First-principles data

Crystal & Symmetry & Method & Result \\
\hline
RaSeF & C2/m & r2SCAN+rVV10 & mean Bader charge on radium atoms 1.62 e; mean Bader charge on selenium atoms -0.75 e; mean Bader charge on fluorine atoms -0.88 e \\
K2MnCr2Se6 & C2/m & r2SCAN+rVV10 & mean Bader charge on potassium atoms 0.80 e; mean Bader charge on manganese atoms 1.20 e; mean Bader charge on chromium atoms 1.28 e; mean Bader charge on selenium atoms -0.89 e \\